Simulation summary

ordered ZnSiAs0.5P1.5 in No. 5 by r²SCAN -> rms displacement at 298 K (As, a) 0.082 Å, rms displacement at 298 K (As, b) 0.078 Å, rms displacement at 298 K (As, c) 0.078 Å, rms displacement at 298 K (P, a) 0.078 Å, rms displacement at 298 K (P, b) 0.079 Å, rms displacement at 298 K (P, c) 0.078 Å
Pd4SrK in No. 216 by r²SCAN -> absorption of a small sphere in water (400 to 700 nm) 22 μm²/μm³, absorption of a small sphere in water (700 to 1350 nm) 4.8 μm²/μm³
AuZn in I41/amd by LDA -> theoretical band gap 0.0 eV [measured: AuZn (CsCl type, Pm-3m): band gap 0 eV (a metal, no gap)]
BaZrAs2O8 in P-3m1 by r²SCAN -> hole mass (harmonic mean over directions) 2.012 m_e
CuNi6S8 in R-3 by r²SCAN -> Curie temperature 83 K, mean field temperature 100 K, Curie Weiss temperature 100 K, magnon bandwidth 197 meV
ZnMgGeS4 in No. 82 by WC -> volume 21 Å³/atom
TlFrH in No. 166 by r2SCAN+rVV10 -> volume 33 Å³/atom
Hf2ON2 in No. 1, interstitial Hf (Hf_i) by r2SCAN with HSE06 band edges (remark: further charges may be stable) -> transition level above valence band (+1/0) 2.88 eV, transition level below conduction band (+1/0) 0.28 eV, transition level above valence band (0/-2) 3.12 eV, transition level below conduction band (0/-2) 0.05 eV
In4PdIrSr2 in No. 38 by r²SCAN -> electrons per atom (filled shells, Ir 5d) 8.3, band centre from the Fermi level (filled shells, Ir 5d) -2.10 eV, electrons per atom (filled shells, Pd 4d) 9.4, band centre from the Fermi level (filled shells, Pd 4d) -3.18 eV, electrons per atom (filled shells, In 5s) 1.3, band centre from the Fermi level (filled shells, In 5s) -5.65 eV
ZnTi2Br4 in No. 12, with the lattice vectors of Ti2HgBr4 by PBEsol+DMFT -> largest lasting moment of a d shell in the paramagnet 0.253 μB, largest instantaneous moment of a d shell 1.608 μB
TiNb2O7 in Cm by r²SCAN -> energy above hull 24 meV/atom, cohesive energy 6.74 eV/atom, density 4.28 g/cm³ [measured: TiNb2O7 (monoclinic, C2/m): density 4.34 g/cm³]
Ti3Pt4Bi2Sb2 in I-42m, (110) surface, ending in Pt over Ti2Bi2, from the bulk band edges by r²SCAN -> surface electron affinity 3.7 eV
AlNdBa2O5 in No. 4 by r²SCAN -> mean phonon frequency (Ba) 95 cm-1, mean phonon frequency (Nd) 143 cm-1, mean phonon frequency (Al) 478 cm-1, mean phonon frequency (O) 361 cm-1
Al4InCu3La2 in No. 115 by r²SCAN -> absorption of a small sphere in water (400 to 700 nm) 15 μm²/μm³, absorption of a small sphere in water (700 to 1350 nm) 7.0 μm²/μm³
Zr3Mn3Co3SiGe2 in Imm2 by HISS -> theoretical band gap 1.6 eV
Ca2Pt4CuGa3 in P-4m2 by r²SCAN -> mean Bader charge (Ca) 1.46 e, mean Bader charge (Pt) -1.14 e, mean Bader charge (Cu) 0.13 e, mean Bader charge (Ga) 0.50 e
In2MgGeN4 in No. 7 by r2SCANh -> theoretical band gap 2.1 eV
CH3NH3AsO2·H2O in No. 4 by r2SCAN+rVV10 -> mean Bader charge (C) 0.26 e, mean Bader charge (H) 0.37 e, mean Bader charge (As) 1.75 e, mean Bader charge (O) -1.27 e, mean Bader charge (N) -1.20 e
AlZnY in No. 62 by r²SCAN -> shear modulus 57.7 GPa, Young's modulus 138 GPa, Poisson ratio 0.20, density 4.92 g/cm³, hydrostatic bulk modulus 75.3 GPa, universal anisotropy index 0.18
Hf3GeO8 in I-42m, interstitial H, in the growth that favours it most by r2SCAN with HSE06 band edges (remark: further charges may be stable) -> formation energy with Fermi level in mid gap 1.51 eV
Pt4RhSc5 in No. 123 by r²SCAN -> absorption of a small sphere in water (400 to 700 nm) 31 μm²/μm³, absorption of a small sphere in water (700 to 1350 nm) 5.3 μm²/μm³
InO in I4/mmm by r²SCAN -> elastic constant (C11) 119 GPa, elastic constant (C12) 109 GPa, elastic constant (C13) 58.9 GPa, elastic constant (C33) 174 GPa, elastic constant (C44) 23.7 GPa, elastic constant (C66) 82.3 GPa
Sr2LaWO6 in P-1 by r2SCAN+U -> electron effective mass 1.20 m_e
AlSiP3 in No. 62, electrons in the conduction band by HSE06+SOC -> Seebeck coefficient at 300 K (doping 1e+18 per cm³) -401 μV/K, Seebeck coefficient at 300 K (doping 1e+19 per cm³) -211 μV/K, Seebeck coefficient at 300 K (doping 1e+20 per cm³) -69 μV/K